DFT-r2SCAN run on La2AuGa (P21/m) finished: mean Bader charge (La) = 1.40 e, mean Bader charge (Au) = -1.58 e, mean Bader charge (Ga) = -1.22 e
DFT-r2SCAN run on Mo-Pt compound MoPt3 (Pmmn) finished: mean Bader charge (Mo) = 1.29 e, mean Bader charge (Pt) = -0.43 e
r2SCAN+rVV10 run on strontium bismuth oxide (Sr6Bi3O) (Cmc21) finished: mean Bader charge (Sr) = 1.36 e, mean Bader charge (Bi) = -2.19 e, mean Bader charge (O) = -1.59 e
r2SCAN+rVV10 run on cesium lithium uranium sulfide (Cs3LiU2S6) (C2/m) finished: mean Bader charge (Cs) = 0.78 e, mean Bader charge (Li) = 0.92 e, mean Bader charge (U) = 2.11 e, mean Bader charge (S) = -1.25 e
r2SCAN+rVV10 run on AtBaF (P4/nmm) finished: mean Bader charge (Ba) = 1.59 e, mean Bader charge (At) = -0.72 e, mean Bader charge (F) = -0.87 e
DFT-r2SCAN run on manganese rhodium arsenide (Mn5Rh6As) (Immm) finished: mean Bader charge (Mn) = 0.83 e, mean Bader charge (Rh) = -0.70 e, mean Bader charge (As) = 0.03 e
DFT-r2SCAN run on La2YRhAl3Si2 (Amm2) finished: mean Bader charge (La) = 1.34 e, mean Bader charge (Y) = 1.62 e, mean Bader charge (Rh) = -2.90 e, mean Bader charge (Al) = 0.87 e, mean Bader charge (Si) = -2.01 e
DFT-r2SCAN run on Ag12O7Te (R-3) finished: mean Bader charge (Ag) = 0.40 e, mean Bader charge (Te) = 3.29 e, mean Bader charge (O) = -1.15 e
DFT-r2SCAN run on ordered Zr0.5Ti0.5Fe (P4/mmm) finished: mean Bader charge (Zr) = 1.20 e, mean Bader charge (Ti) = 1.17 e, mean Bader charge (Fe) = -1.19 e
DFT-r2SCAN run on Sr-Pd-In-Bi compound Sr2Pd4In3Bi (P-4m2) finished: mean Bader charge (Sr) = 1.44 e, mean Bader charge (Pd) = -0.88 e, mean Bader charge (In) = 0.25 e, mean Bader charge (Bi) = -0.10 e
r2SCAN+rVV10 run on C15H14N2O (P-1) finished: mean Bader charge (C) = 0.15 e, mean Bader charge (H) = 0.11 e, mean Bader charge (O) = -1.28 e, mean Bader charge (N) = -1.26 e
r2SCAN+rVV10 run on sodium indium selenide (Na7In3Se8) (P-1) finished: mean Bader charge (Na) = 0.85 e, mean Bader charge (In) = 1.11 e, mean Bader charge (Se) = -1.16 e